Calculated properties

CaBi2O7B2 (Pnma)
functional: r2SCAN+rVV10
layer thickness between outermost nuclei: 3.91 Å
layer spacing in the crystal: 6.23 Å
shortest contact between layers: 2.86 Å

CuC5N2H5I (P-1)
functional: r2SCAN+rVV10
layer thickness between outermost nuclei: 4.95 Å
layer spacing in the crystal: 6.18 Å
shortest contact between layers: 2.43 Å

VInSbF6 (P3)
functional: r2SCAN+U+rVV10
layer thickness between outermost nuclei: 3.52 Å
layer strain when freed: -1.2 %
layer spacing in the crystal: 4.90 Å
shortest contact between layers: 2.88 Å

NaCl·2H2O (P21/c)
functional: r2SCAN+rVV10
layer thickness between outermost nuclei: 4.88 Å
layer strain when freed: -2.6 %
layer spacing in the crystal: 5.68 Å
shortest contact between layers: 2.20 Å

RhCo2La6 (P-31m)
functional: r2SCAN+rVV10
layer thickness between outermost nuclei: 2.85 Å
layer strain when freed: 1.3 %
layer spacing in the crystal: 6.53 Å
shortest contact between layers: 4.19 Å

ZrSbSe4 (C2/m)
functional: r2SCAN+rVV10
layer thickness between outermost nuclei: 3.17 Å
layer spacing in the crystal: 6.22 Å
shortest contact between layers: 3.71 Å

Pa2O2SeS2 (R-3m)
functional: r2SCAN+rVV10
layer thickness between outermost nuclei: 7.79 Å
layer strain when freed: 0.0 %
layer spacing in the crystal: 10.70 Å
shortest contact between layers: 3.66 Å

BiLaOS2 (P4/nmm)
functional: r2SCAN+rVV10
layer thickness between outermost nuclei: 10.78 Å
layer strain when freed: -0.2 %
layer spacing in the crystal: 13.98 Å
shortest contact between layers: 3.36 Å